Simulation summary

Q: What does r2SCAN shifted to the HSE06 gap give for Sr2TeO5 in Cmcm?
A: The direct absorption onset at α = 1 μm⁻¹ is 4.91 eV, the theoretical absorption onset relative to the band gap is 0.96 eV, the direct absorption onset at α = 10 μm⁻¹ is 5.17 eV, the α_direct at λ = 589 nm is 0.00 per μm and the ideal solar conversion efficiency of a 0.5 micron thick PV cell without phonon-assisted absorption is 0.0 %.